DFT results

When niobium oxide phosphate (C2/c) is calculated with r²SCAN, the cell volume is 629.4 Å³, the number of formula units Z is 8 and the volume per atom is 11.24 Å³.